Simulation summary

Crystal, Symmetry, Functional, Result, observed
orthorhombic LaPdGe2, No. 63, r²SCAN, density 7.66 g/cm³; ΔE vs. competing phases -5 meV per atom; E_coh per atom 4.83 eV per atom; density of states at the Fermi energy 0.33 per eV per atom, -
NbWRhAl, P4mm, r²SCAN, density 10.88 g/cm³; nearest-neighbor distance averaged over all atoms 2.689 Å; unit-cell parameter a 3.192 Å; cell length c 6.090 Å; ⟨d⟩ from the W site to its 13 NNs 2.876 Å, -
AgCuAl, F-43m, GGA-PBEsol, density 6.646 g/cm³; nearest-neighbor distance averaged over all atoms 2.525 Å; unit-cell parameter a 5.831 Å; ⟨d⟩ from the Ag site to its 4 NNs 2.525 Å, -
orthorhombic FeOCl, No. 59, r²SCAN, density 3.52 g/cm³; ΔE vs. competing phases -2 meV per atom; E_coh per atom 4.36 eV per atom, "density 3.606 g/cm³ (single crystal, X-ray density)"
monoclinic GdMg8Cu, No. 12, r²SCAN, density 3.05 g/cm³; E_coh per atom 2.19 eV per atom; density of states at the Fermi energy 0.46 per eV per atom, -
triclinic MnVO3(AsO4), No. 1, r²SCAN, density 4.07 g/cm³; ΔE vs. competing phases 34 meV per atom; E_coh per atom 4.94 eV per atom, -
hexagonal PbB2O3F2, No. 185, r²SCAN+rVV10, density 6.39 g/cm³; ΔE vs. competing phases -22 meV per atom; E_coh per atom 5.89 eV per atom, -
triclinic Fe3V5O12, No. 1, r²SCAN+U, density 5.03 g/cm³; ΔE vs. competing phases 13 meV per atom, -